First-principles data

r²SCAN run on Cu2MnFeS4 [P1] finished: theoretical density = 4.11 g/cm³, E_hull (compound itself excluded from the hull) = 19 meV per atom, cohesive energy = 4.04 eV atom⁻¹, Fermi-level density of states = 0.53 per eV per atom
r²SCAN run on CeB2 [P6/mmm] finished: theoretical density = 7.25 g/cm³, E_hull (compound itself excluded from the hull) = 22 meV per atom, cohesive energy = 5.98 eV atom⁻¹, Fermi-level density of states = 0.61 per eV per atom
r²SCAN run on H4La2O2Pt [Fmmm] finished: theoretical density = 7.25 g/cm³, E_hull (compound itself excluded from the hull) = -121 meV per atom, cohesive energy = 4.95 eV atom⁻¹
r2SCAN+rVV10 run on AuCsSe4 [C2/m] finished: theoretical density = 5.92 g/cm³, E_hull (compound itself excluded from the hull) = 17 meV per atom, cohesive energy = 3.03 eV atom⁻¹